DFT results

derived from the RPA on the spins' coupling (on r2SCAN+U's orbitals) gives KBiRe2O6 in Pmn21 an energy gain of the best antiparallel spin arrangement over parallel alignment in the random phase approximation of 459 meV per magnetic atom.